compound & symmetry & method & result \\
\hline
NaCrTiO4 & Imma & r2SCAN+U & density-of-states mass of conduction electrons 2.6 m_e; Nc at 300 K 1.1e+20 cm^-3; energy separation to the next conduction band of the same spin 0.00 eV; hole eff. mass 10 m_e; m*_DOS,h 10 m_e; Nv at 300 K 7.9e+20 cm^-3 \\
Li3Tb2SbS6 & C2/m & r²SCAN & density-of-states mass of conduction electrons 1.5 m_e; Nc at 300 K 4.6e+19 cm^-3; energy difference between the first and second conduction bands 0.29 eV; hole eff. mass 0.90 m_e; m*_DOS,h 1.9 m_e; Nv at 300 K 6.4e+19 cm^-3 \\
YBi3O4Cl4 & Pmm2 & r2SCAN+rVV10 & density-of-states mass of conduction electrons 0.35 m_e; Nc at 300 K 5.2e+18 cm^-3; energy difference between the first and second conduction bands 1.04 eV; hole eff. mass 1.5 m_e; m*_DOS,h 3.6 m_e; Nv at 300 K 1.7e+20 cm^-3 \\
SrGaPuO5 & C2/c & r²SCAN & density-of-states mass of conduction electrons 24 m_e; Nc at 300 K 2.9e+21 cm^-3; energy separation to the next conduction band of the same spin 0.00 eV; opposite-spin CB edge relative to the overall CB minimum 0.43 eV; hole eff. mass 3.8 m_e; m*_DOS,h 4.1 m_e \\
tricobalt tellurate & R3 & r2SCAN+U & density-of-states mass of conduction electrons 0.41 m_e; Nc at 300 K 6.5e+18 cm^-3; energy separation to the next conduction band of the same spin 0.79 eV; hole eff. mass 4.5 m_e; m*_DOS,h 9.5 m_e; Nv at 300 K 7.3e+20 cm^-3 \\
TlHgVO5 & C2/c & r²SCAN & density-of-states mass of conduction electrons 0.84 m_e; Nc at 300 K 1.9e+19 cm^-3; energy difference between the first and second conduction bands 1.11 eV; hole eff. mass 1.7 m_e; m*_DOS,h 1.8 m_e; Nv at 300 K 6.2e+19 cm^-3 \\
copper cobalt tin selenide & I-4 & r²SCAN & density-of-states mass of conduction electrons 0.38 m_e; Nc at 300 K 5.9e+18 cm^-3; energy separation to the next conduction band of the same spin 0.47 eV; hole eff. mass 0.73 m_e; m*_DOS,h 0.82 m_e; Nv at 300 K 1.9e+19 cm^-3 \\
Y2MnO2Se2 & C2/m & r²SCAN & density-of-states mass of conduction electrons 2.0 m_e; Nc at 300 K 7.1e+19 cm^-3; energy separation to the next conduction band of the same spin 0.06 eV; hole eff. mass 1.5 m_e; m*_DOS,h 3.1 m_e; Nv at 300 K 1.4e+20 cm^-3 \\
CaCoN3 & C2/m & r²SCAN & density-of-states mass of conduction electrons 9.1 m_e; Nc at 300 K 6.9e+20 cm^-3; energy separation to the next conduction band of the same spin 0.00 eV; hole eff. mass 1.2 m_e; m*_DOS,h 2.9 m_e; Nv at 300 K 1.3e+20 cm^-3 \\
ordered Cs3AuBr0.5Cl1.5 & C2/m & r2SCAN+rVV10 & density-of-states mass of conduction electrons 0.73 m_e; Nc at 300 K 1.6e+19 cm^-3; energy difference between the first and second conduction bands 0.12 eV; hole eff. mass 6.9 m_e; m*_DOS,h 9.5 m_e; Nv at 300 K 7.3e+20 cm^-3 \\
Rb2MgSnF6 & Fm-3m & r²SCAN & density-of-states mass of conduction electrons 5.1 m_e; Nc at 300 K 2.9e+20 cm^-3; energy difference between the first and second conduction bands 0.41 eV; hole eff. mass 4.1 m_e; m*_DOS,h 14 m_e; Nv at 300 K 1.3e+21 cm^-3 \\
Y4NiMn3O12 & P-1 & r2SCAN+U & density-of-states mass of conduction electrons 1.2 m_e; Nc at 300 K 3.4e+19 cm^-3; energy separation to the next conduction band of the same spin 0.40 eV; opposite-spin CB edge relative to the overall CB minimum 1.28 eV; hole eff. mass 1.2 m_e; m*_DOS,h 1.5 m_e \\
AgCd2GaSe4 & I-42m & r2SCAN+rVV10 & density-of-states mass of conduction electrons 0.099 m_e; Nc at 300 K 7.8e+17 cm^-3; energy difference between the first and second conduction bands 2.06 eV; hole eff. mass 0.74 m_e; m*_DOS,h 0.97 m_e; Nv at 300 K 2.4e+19 cm^-3 \\
Np3PuO8 & Pm-3m & r²SCAN & density-of-states mass of conduction electrons 4.4 m_e; Nc at 300 K 2.4e+20 cm^-3; energy separation to the next conduction band of the same spin 0.04 eV; opposite-spin CB edge relative to the overall CB minimum 0.63 eV; hole eff. mass 2.4 m_e; m*_DOS,h 1.6 m_e \\
LiAg2UCl8 & P2/m & r2SCAN+rVV10 & density-of-states mass of conduction electrons 16 m_e; Nc at 300 K 1.7e+21 cm^-3; energy separation to the next conduction band of the same spin 0.00 eV; hole eff. mass 8.5 m_e; m*_DOS,h 8.0 m_e; Nv at 300 K 5.6e+20 cm^-3 \\
C2S & P21/c & r²SCAN & density-of-states mass of conduction electrons 0.49 m_e; Nc at 300 K 8.7e+18 cm^-3; energy difference between the first and second conduction bands 1.02 eV; hole eff. mass 13 m_e; m*_DOS,h 20 m_e; Nv at 300 K 2.3e+21 cm^-3 \\
NaCeBe2H8 & R-3 & r²SCAN & density-of-states mass of conduction electrons 25 m_e; Nc at 300 K 3.1e+21 cm^-3; energy separation to the next conduction band of the same spin 0.06 eV; opposite-spin CB edge relative to the overall CB minimum 0.61 eV; m*_DOS,h 24 m_e; Nv at 300 K 2.9e+21 cm^-3 \\
Cu6WSiS8 & P63mc & r²SCAN & density-of-states mass of conduction electrons 12 m_e; Nc at 300 K 9.9e+20 cm^-3; energy difference between the first and second conduction bands 0.00 eV; hole eff. mass 1.8 m_e; m*_DOS,h 3.6 m_e; Nv at 300 K 1.7e+20 cm^-3 \\
thallium hexafluoroantimonate & R-3m & r²SCAN & density-of-states mass of conduction electrons 2.0 m_e; Nc at 300 K 7.3e+19 cm^-3; energy difference between the first and second conduction bands 2.57 eV; hole eff. mass 3.2 m_e; m*_DOS,h 11 m_e; Nv at 300 K 9.5e+20 cm^-3 \\
RbNaHfCl6 & P-31c & r2SCAN+rVV10 & density-of-states mass of conduction electrons 12 m_e; Nc at 300 K 1.1e+21 cm^-3; energy difference between the first and second conduction bands 0.00 eV; hole eff. mass 26 m_e; m*_DOS,h 29 m_e; Nv at 300 K 3.9e+21 cm^-3 \\
Li2ScInCl6 & R-3 & r2SCAN+rVV10 & density-of-states mass of conduction electrons 6.0 m_e; Nc at 300 K 3.7e+20 cm^-3; energy difference between the first and second conduction bands 0.03 eV; hole eff. mass 1.1 m_e; m*_DOS,h 1.2 m_e; Nv at 300 K 3.2e+19 cm^-3 \\
Fr3ZnH5 & I4/mcm & r²SCAN & density-of-states mass of conduction electrons 2.3 m_e; Nc at 300 K 8.8e+19 cm^-3; energy difference between the first and second conduction bands 0.00 eV; hole eff. mass 0.70 m_e; m*_DOS,h 0.68 m_e; Nv at 300 K 1.4e+19 cm^-3 \\
NaLi6IrO6 & C2/m & r²SCAN & density-of-states mass of conduction electrons 8.2 m_e; Nc at 300 K 5.9e+20 cm^-3; energy separation to the next conduction band of the same spin 0.06 eV; hole eff. mass 16 m_e; m*_DOS,h 17 m_e; Nv at 300 K 1.8e+21 cm^-3 \\
half-Heusler ZrIrAs & F-43m & r²SCAN & density-of-states mass of conduction electrons 0.12 m_e; Nc at 300 K 1e+18 cm^-3; energy difference between the first and second conduction bands 2.07 eV; hole eff. mass 0.50 m_e; m*_DOS,h 1.8 m_e; Nv at 300 K 6.2e+19 cm^-3 \\
YNiNpO6 & P-31c & r2SCAN+U & density-of-states mass of conduction electrons 43 m_e; Nc at 300 K 7.2e+21 cm^-3; energy separation to the next conduction band of the same spin 0.02 eV; hole eff. mass 14 m_e; m*_DOS,h 18 m_e; Nv at 300 K 1.9e+21 cm^-3 \\
CsBiGeS4 & P21/c & r2SCAN+rVV10 & density-of-states mass of conduction electrons 0.83 m_e; Nc at 300 K 1.9e+19 cm^-3; energy difference between the first and second conduction bands 0.00 eV; hole eff. mass 2.4 m_e; m*_DOS,h 5.5 m_e; Nv at 300 K 3.2e+20 cm^-3 \\
TlAgNpSe3 & Cmcm & r2SCAN+rVV10 & density-of-states mass of conduction electrons 6.4 m_e; Nc at 300 K 4e+20 cm^-3; energy separation to the next conduction band of the same spin 0.00 eV; hole eff. mass 2.1 m_e; m*_DOS,h 1.8 m_e; Nv at 300 K 5.9e+19 cm^-3 \\
Cs3AgSe & P21/m & r2SCAN+rVV10 & density-of-states mass of conduction electrons 0.86 m_e; Nc at 300 K 2e+19 cm^-3; energy difference between the first and second conduction bands 0.59 eV; hole eff. mass 1.2 m_e; m*_DOS,h 1.3 m_e; Nv at 300 K 3.7e+19 cm^-3 \\
Hg3MnS2F6 & P-3m1 & r2SCAN+U+rVV10 & density-of-states mass of conduction electrons 0.71 m_e; Nc at 300 K 1.5e+19 cm^-3; energy separation to the next conduction band of the same spin 0.50 eV; opposite-spin CB edge relative to the overall CB minimum 0.00 eV; hole eff. mass 3.8 m_e; m*_DOS,h 4.2 m_e \\
C10H14N4S2 & P21/c & r2SCAN+rVV10 & density-of-states mass of conduction electrons 2.8 m_e; Nc at 300 K 1.1e+20 cm^-3; energy difference between the first and second conduction bands 0.00 eV; hole eff. mass 2.7 m_e; m*_DOS,h 3.9 m_e; Nv at 300 K 2e+20 cm^-3 \\
Ag2PdO2 & Immm & r²SCAN & density-of-states mass of conduction electrons 0.66 m_e; Nc at 300 K 1.3e+19 cm^-3; energy difference between the first and second conduction bands 1.64 eV; hole eff. mass 0.73 m_e; m*_DOS,h 2.6 m_e; Nv at 300 K 1e+20 cm^-3 \\
Tl2CeAg2Se4 & C2/m & r2SCAN+rVV10 & density-of-states mass of conduction electrons 28 m_e; Nc at 300 K 3.7e+21 cm^-3; energy difference between the first and second conduction bands 0.03 eV; hole eff. mass 1.7 m_e; m*_DOS,h 2.4 m_e; Nv at 300 K 9.4e+19 cm^-3 \\